With r2SCAN meta-GGA, we obtain for rhombohedral yttrium oxide fluoride (R-3m, #166) a shear modulus of 70 GPa and a Young's modulus of 180 GPa.